DFT results

* LiSr2MnH6 [Fm-3m]: DFT (r2SCAN) mean electron effective mass 2.60 m_e
* RbNaTe5 [Cm]: r²SCAN+rVV10 mean electron effective mass 0.16 m_e
* Cu3AuS2 [R32], +4.5% uniaxial strain along [0001], other dimensions held: DFT (r2SCAN) mean electron effective mass 0.65 m_e
* LaMoN3 [P21/m], +2% (001) biaxial strain, out-of-plane dimension fixed: GAM mean electron effective mass 1.42 m_e
* KLiCe2Se4 [Cmcm]: r²SCAN+rVV10 mean electron effective mass 1.00 m_e
* Na2BaPbBr6 [R3]: r²SCAN+rVV10 mean electron effective mass 1.30 m_e
* LaWO4Cl [Pnma]: DFT (r2SCAN) mean electron effective mass 1.80 m_e
* Sr2Ac3PaN6 [C2/m]: DFT (r2SCAN) mean electron effective mass 0.70 m_e
* Rb2CaThSe4 [P2/m]: DFT (PBEsol) mean electron effective mass 0.70 m_e
* InMo2O7F [P2/c]: DFT (r2SCAN) mean electron effective mass 0.95 m_e
* PbCPH6Br3 [Pm]: r²SCAN+rVV10 mean electron effective mass 0.31 m_e
* Sr2WO5 [Cmcm]: DFT (r2SCAN) mean electron effective mass 2.30 m_e